Computed values

orthorhombic TaPtAl in Imma, No. 74; HSEsol; volume of the unit cell (Z = 4) 182.2 Å³
Mn3Pt4Al in P4/mmm; r²SCAN; cell volume 117.4 Å³; number of atoms in the cell 8; volume per atom 14.67 Å³
rhombohedral CsRbClI in R3m, No. 160; MACE-MPA-0+D3(BJ) (machine-learned potential); unit cell volume (hexagonal axes, 12 atoms) 535.2 Å³
tetragonal HfNi$_{6}$Si in P4/mmm, No. 123; r²SCAN; unit cell volume (8 atoms) 91.92 Å³
WC-type MoN in P-6m2; r²SCAN; volume of the conventional unit cell (2 atoms) 20.14 Å³
tetragonal V$_{4}$CuRe$_{3}$As$_{4}$ in I4mm, No. 107; HSEsol; conventional cell volume 330.8 Å³; number of atoms in the cell 24; volume per atom 13.78 Å³
hexagonal MgSnB$_{4}$ in P6/mmm, No. 191; r²SCAN; conventional cell volume (Z = 1) 67.29 Å³
In5P3As2 in I-4m2; GGA-PBE; conventional cell volume 552.9 Å³; number of formula units Z 2